Computed values

CsIBr [No. 8] by MACE-MPA-0 (machine-learned potential) => conventional cell volume (Z = 8) 1325 Å³
VPdCuP2 [No. 11] by r2SCAN+rVV10 => conventional cell volume (10 atoms) 133.5 Å³
Na2EuPt2 [No. 164] by GGA-PBE => conventional cell volume (Z = 1) 124.3 Å³
Hf4TaNbC6 [No. 12] by r²SCAN => conventional cell volume (24 atoms) 288.1 Å³
ZnLaNi2As2 [No. 164] by DFT-LDA => conventional cell volume 96.27 Å³, number of atoms in the cell 6
Sr3PbS4 [No. 123] by DFT-LDA => conventional cell volume 204.9 Å³, number of formula units Z 1
Sc2SnP [No. 63] by GGA-PBEsol => conventional cell volume 332.0 Å³, number of atoms in the cell 16
Nb2W [No. 139] by rev-vdW-DF2 => conventional cell volume 103.3 Å³, number of formula units Z 2, volume per atom 17.21 Å³
Hf2ZrSiO8 [I-4] by MS0 => conventional cell volume (24 atoms) 252.9 Å³, volume per atom 10.54 Å³
PbO2 [No. 139] by GGA-PBE => conventional cell volume 96.06 Å³, number of atoms in the cell 6
IrSn2 [No. 225] by mBEEF => conventional cell volume (12 atoms) 252.6 Å³
Al2Cl2I3Br [P1] by HSE06+D3(BJ) => conventional cell volume 232.5 Å³, number of formula units Z 1
Cd3HgTe4 [No. 160] by SevenNet-0 (machine-learned potential) => conventional cell volume (hexagonal axes) 877.5 Å³, number of formula units Z 3
NaCo(CO3)2 [R-3] by r²SCAN => conventional cell volume (hexagonal axes, Z = 3) 288.6 Å³, volume per atom 9.620 Å³
CsYTe2 [No. 156] by r2SCAN+rVV10 => conventional cell volume (8 atoms) 311.4 Å³
Sc3Al2Ge4 [No. 12] by r²SCAN => conventional cell volume 339.1 Å³, number of formula units Z 2
Hf2Ti [P63/mmc] by r²SCAN => conventional cell volume (Z = 2) 123.6 Å³
MgZn7C4O16 [No. 6] by r²SCAN => conventional cell volume (28 atoms) 261.5 Å³, volume per atom 9.340 Å³
Pd3C2 [No. 166] by r²SCAN => conventional cell volume (hexagonal axes, Z = 3) 169.9 Å³, volume per atom 11.33 Å³
Sr4NiHg [No. 216] by r²SCAN => conventional cell volume 3344 Å³, number of atoms in the cell 96
ordered Mg0.25Zn0.75Se [No. 38] by r²SCAN => conventional cell volume 396.2 Å³, number of atoms in the cell 16
perovskite KNiF3 by GGA-PBEsol (remark: doubtful) => conventional cell volume (Z = 1) 61.77 Å³, volume per atom 12.35 Å³
Nd2Pd2Ag [P4/mbm] by r²SCAN => conventional cell volume 231.3 Å³, number of formula units Z 2, volume per atom 23.13 Å³
ullmannite-type IrBiS by r²SCAN => conventional cell volume (Z = 4) 236.6 Å³